Calculated properties

compound & space group & system & functional & remark & result & lab value \\
\hline
trigonal BaYAu$_{2}$Sb$_{2}$ & P-3m1 & - & r2SCAN+rVV10 & - & electric field gradient (EFG) V$_{zz}$ at antimony nuclei -11.9 ×10²¹ V/m²; Sb quadrupolar asymmetry parameter η$_{Q}$ 0.00; magnitude of the Sb quadrupole coupling constant 157 MHz; highest NQR transition frequency for Sb 47.0 MHz & - \\
paraelectric SrBi$_{2}$Ta$_{2}$O$_{9}$ & I4/mmm & - & r²SCAN & - & E$_{hull}$ 21 meV/atom; atomization energy per atom 6.00 eV atom⁻¹; crystal density 8.93 g cm⁻³; formation enthalpy with spin-orbit coupling -2.510 eV atom⁻¹ & SrBi2Ta2O9 (Cmc21): density 8.801 g/cm³ (from XRD lattice parameters) \\
tetragonal TaIrRhAl & I-4m2 & - & HSE & - & mean atomic volume 14.7 Å^3/atom & - \\
triclinic (C$_{6}$H$_{10}$N$_{2}$)Br$_{2}$ & P-1 & - & r2SCAN+rVV10 & - & CBM effective mass 2.60 m_0 & - \\
monoclinic GeTeSe & Cc & elements: metals & r2SCAN+rVV10 & - & lowest antisite pair formation energy 2.06 eV & - \\
tetragonal Ba$_{2}$CuIn$_{4}$Ga$_{3}$ & P-4m2 & - & r²SCAN & - & crystal density 6.53 g cm⁻³ & - \\
monoclinic BaScTe$_{3}$ & C2/m & - & GGA-PBEsol & - & hole effective mass m$_{h}$* harmonically averaged over directions 0.957 m_0; G$_{VRH}$ 12.86 GPa; E$_{Hill}$ 33.49 GPa; Poisson's ratio ν$_{H}$ in the Hill approximation 0.302; polycrystalline longitudinal elastic wave velocity v$_{l}$ 2.914 km s⁻¹ & - \\
MgHg2Se2S & Cmc21 & - & r2SCAN + SOC & The undoped crystal's own electrons and holes change the coefficient by 10 μV/K or more up to 10¹⁸ per cm³ at 900 K, and the second set's often at heavier doping and lower temperature too. Those values hang on the gap, and on giving electrons and holes the same relaxation time. r2SCAN usually makes a gap too narrow. HSE06 gives these bands a gap of 1.21 eV & undoped electrical conductivity over relaxation time along the a axis at 600 K 0.0027 ×10¹⁸ per Ω m s; undoped electrical conductivity over relaxation time along the a axis at 900 K 0.059 ×10¹⁸ per Ω m s; σ$_{b}$/τ (undoped, 600 K) 0.0025 ×10¹⁸ per Ω m s; σ$_{b}$/τ (undoped, 900 K) 0.055 ×10¹⁸ per Ω m s; σ$_{c}$/τ (undoped, 600 K) 0.0024 ×10¹⁸ per Ω m s; σ$_{c}$/τ (undoped, 900 K) 0.054 ×10¹⁸ per Ω m s & - \\
MoS$_{2}$(0001) [P6$_{3}$/mmc]/La$_{2}$O$_{2}$S(0001) [P-3m1] stack & - & - & r2SCAN+rVV10 with HSE06 band edges & - & hole barrier from MoS$_{2}$ into La$_{2}$O$_{2}$S 0.231 eV; electron barrier from La$_{2}$O$_{2}$S into MoS$_{2}$ -2.41 eV & - \\
amorphous 84HfO$_{2}$–6.4Ta$_{2}$O$_{5}$–9.6SiO$_{2}$ (mol%) & - & - & r²SCAN & a learned potential made the glass & total dielectric constant (electronic + ionic) 17.349 & - \\
cubic Cs$_{3}$(NH$_{3}$)$_{4}$H$_{3}$ & I-43d & - & r²SCAN & - & E$_{hull}$ 0.0 meV/atom; atomization energy per atom 2.90 eV atom⁻¹; crystal density 2.78 g cm⁻³ & - \\
rhombohedral LiCa$_{3}$OsO$_{6}$ & R-3c & - & r²SCAN & without LO-TO splitting & highest-frequency Γ mode without LO–TO splitting 744 cm-1 & - \\
tetragonal RuCu$_{8}$ & I4/mmm & - & r²SCAN & - & formation energy per atom 0.13 eV atom⁻¹ & - \\
monoclinic Ag$_{3}$AuZn$_{6}$ & P2$_{1}$/m & - & r²SCAN & - & ω$_{p}$ 7.41 eV; root-mean-square Fermi velocity 11.4 ×10⁵ m/s; bulk resistivity × electron mean free path 10.7 ×10⁻¹⁶ Ω m²; plasma frequency along the direction where it is lowest 6.59 eV; largest intraband plasma frequency 8.39 eV; product of bulk resistivity and mean free path (ρ$_{0λ}$) along the optimal axis 8.69 ×10⁻¹⁶ Ω m² & - \\
trigonal ZnI$_{2}$ & P-3m1 & - & r2SCAN+D3(BJ) & - & lowest q = 0 optical phonon frequency ν$_{opt}$ (minus sign if imaginary) 52.31 cm-1 & - \\
rock-salt MgSe & Fm-3m & - & r²SCAN & - & shear modulus G 47 GPa; elastic modulus 113 GPa & - \\